First-principles data

According to r2SCAN+D3(BJ), trigonal SbS (#164) has a volume of the unit cell (12 atoms) of 306.2 Å³. At the DFT-r2SCAN level, O3-NaCrO2 (R-3m) (remark: not the ground state) shows a unit cell volume (hexagonal axes) of 122.3 Å³, a number of formula units Z of 3 and a volume per atom of 10.19 Å³. According to DFT-r2SCAN, trigonal Sc2In3YSb6 (#156) has a volume of the unit cell of 334.3 Å³ and a number of formula units Z of 1. According to PET-OMAD-S (machine-learned potential), tetragonal Hf3Te (#82) has a unit cell volume (32 atoms) of 690.0 Å³. At the DFT-r2SCAN level, tetragonal Tb4PdZn3 (#123) shows a unit cell volume (8 atoms) of 177.6 Å³. According to DFT-PBEsol, orthorhombic AsGa3N4 (#25) has a volume of the unit cell (8 atoms) of 98.62 Å³. At the DFT-HSE06 level, monoclinic NaB3O5 (#5) shows a unit cell volume (18 atoms) of 203.6 Å³. At the r2SCAN+rVV10 level, Zr3STe5 (P3m1) shows a volume of the conventional unit cell of 266.2 Å³ and a number of formula units Z of 1. At the rVV10 level, trigonal Ti2S2SeTe (#156) shows a unit cell volume (6 atoms) of 133.3 Å³ and a volume per atom of 22.21 Å³. At the r2SCAN+D4 level, tetragonal FrLiAl4Sb2Te4 (#119) shows a cell volume V of 770.2 Å³ and a number of atoms in the cell of 24. According to PET-MAD-S 1.6 (machine-learned potential), triclinic Au2ZnSiSeTe3 (#1) has a unit cell volume of 470.3 Å³ and a number of atoms in the cell of 16. At the r2SCAN+U level, Ca2CrHfO6 (P21/c) shows a cell volume (20 atoms) of 232.0 Å³. At the r2SCAN+rVV10 level, Zr3CBi (Cmcm) shows a unit cell volume (Z = 4) of 386.4 Å³. At the DFT-r2SCAN level, triclinic Fe10Pt17Al3 (#2) shows a volume of the conventional unit cell of 427.5 Å³, a number of formula units Z of 1 and a volume per atom of 14.25 Å³. At the r2SCAN+rVV10 level, monoclinic Rb2SiSeS2 (#12) shows a unit-cell volume (Z = 4) of 723.8 Å³. According to DFT-r2SCAN, monoclinic Sr2Ge3Se8 (#12) has a unit cell volume of 703.5 Å³ and a number of formula units Z of 2. According to DFT-PBEsol, tetragonal Ta2PdSb3 (#115) has a conventional cell volume of 119.5 Å³, a number of formula units Z of 1 and a volume per atom of 19.92 Å³. According to r2SCAN+U, tetragonal Na3Fe5O12 (#142) has a volume of the unit cell of 1824 Å³ and a number of formula units Z of 8. At the DFT-r2SCAN level, tetragonal LiGa2 (#139) shows a unit cell volume of 211.4 Å³ and a number of formula units Z of 4. At the DFT-r2SCAN level, tetragonal NaGa2F7 (#139) shows a conventional cell volume (20 atoms) of 214.8 Å³. At the DFT-PBE level, trigonal Ga2AlPAs2 (#156) shows a cell volume of 137.4 Å³ and a number of atoms in the cell of 6. According to mBEEF, cubic ZrBi (#198) has a volume of the unit cell (8 atoms) of 191.7 Å³. At the PET-OMat-S (machine-learned potential) level, powellite (CaMoO4) shows a unit cell volume of 322.6 Å³ and a number of formula units Z of 4. At the r2SCAN+rVV10 level, cubic PdSiS (#198) shows a unit cell volume of 195.4 Å³ and a number of atoms in the cell of 12.